Simulation summary

Within PET-OMAD-S (machine-learned potential), HfTiN2 (space group P63/mmc) (remark: without LO-TO splitting) is found to have a highest Γ-point phonon frequency of 637 cm-1. The (010) surface of SiSe (space group Cmc21) was studied in r2SCAN+rVV10, where its surface energy σ equals 0.14 J m-2. Within DFT (r2SCAN), Ba₃As₂P₄N₈O₆ (space group P1̄) (+2.4% [001] uniaxial strain, lateral dimensions fixed) is found to have a lowest optical-branch frequency at the BZ center (negative for an imaginary mode) of 55.06 cm-1, a ⟨ε_∞⟩ of 3.689 and a n_∞ (orientational average) of 1.921. A Ge_As center in RuPdAs (space group F4̄3m) (1 out of 16) was studied in DFT-LDA (remark: doubtful: it includes the strain energy of another functional's geometry), where its ΔE_sub equals 0.04 eV. Sc₄Zr₂Nb₄GeC₈ (space group P2/m) was studied in DFT (r2SCAN), where its density equals 5.70 g/cc, its ΔE vs. competing phases equals 61 meV/atom, its cohesive energy E_c equals 6.98 eV per atom and its total density of states (TDOS) at E_F equals 0.46 per eV per atom. MnFePtNi₃ (space group P4mm) was studied in MACE-MPA-0 (machine-learned potential), where its c44 equals 111.2 GPa, its Poisson's ratio (Voigt–Reuss–Hill average) equals 0.308, its longitudinal wave velocity of the polycrystalline aggregate equals 5.026 km/s, its transverse sound velocity v_t of the polycrystalline aggregate equals 2.645 km/s and its elastic Debye temperature θ_D equals 380.0 K. Within DFT (r2SCAN), Y2ScAs2 (space group P4/mbm) is found to have an Y–As nearest-neighbor distance of 2.85 angstrom and a Sc–As nearest-neighbor distance of 2.86 angstrom. Y₂SiCl₂ (space group P3̄m1) (at a temperature of 300 K) was studied in r2SCAN+rVV10, where its median velocity of phonons carrying heat along the best-conducting direction equals 2.1 km/s and its median phonon lifetime (heat-carrying modes, κ_max direction) equals 14 ps.